Computed values

Task: estimate the DFT (r2SCAN) result for Sc11Ge10 [I4/mmm] (remark: without LO-TO splitting).
Answer: highest phonon wavenumber at q = 0 (without LO–TO splitting) 329 cm⁻¹

Q: What does r²SCAN+D3(BJ) give for the (10-10) surface of VAl5 [P6322] (8.4 Å film)?
A: The DOS within ~0.2 eV of EF is 0.476 states/eV per atom, the degree of spin polarisation around EF is -8.69 % and the largest local spin magnetic moment μ_spin is 2.502 Bohr magnetons.

Q: What does r²SCAN+rVV10 give for Ga1 Mo3 Te3 [P63/m, hexagonal]?
A: The volume-normalized absorption cross section of a small nanosphere in water (400–700 nm) is 7.0 μm²/μm³ and the volume-normalized absorption cross section of a small nanosphere in water (700–1350 nm) is 1.3 μm²/μm³.

Task: estimate the DFT (r2SCAN) result for tricobalt phosphide (Co3P) [I-4, tetragonal].
Answer: bulk modulus B 213 GPa

Q: What does hybrid DFT (HSE06) give for B2 C8 Sr1 [Pnna, orthorhombic]?
A: The calculated Eg^dir is 0.55 eV, the theoretical density is 2.42 g/cm^3 and the signed distance to the hull of all other phases (positive above) is 22 meV per atom.

Task: estimate the r²SCAN+rVV10 with HSE06 band edges result for Cu2SnS3(010) on a SrO(100) substrate.
Answer: VBM of Cu2SnS3 relative to SrO 1.01 eV and CBM of Cu2SnS3 relative to SrO -3.16 eV

Q: What does r²SCAN+rVV10 give for Pa2 S6 Sn1 [C2/c, monoclinic]?
A: The stiffness coefficient c11 is 33.6 GPa, the stiffness coefficient c12 is 19.3 GPa, the stiffness coefficient c13 is 17.4 GPa, the stiffness coefficient c22 is 49.6 GPa, the stiffness coefficient c23 is 25.1 GPa and the stiffness coefficient c33 is 49.5 GPa.

Q: What does r²SCAN+rVV10 give for Bi1 Co2 Se5 Y1 [P4/nmm, tetragonal]?
A: The net spin moment is 0.0 μ_B/atom.